Computed values

We ran r2SCAN with HSE06 band edges on barium-site lanthanum (La_Ba) in Ba2Si5N8 (space group Pmn21, no. 31) (site 2a at 0 0.12 0, in the growth that favours it most) (remark: further charges may be stable) and found that its formation energy with Fermi level at valence band top (charge +1) is -2.28 eV.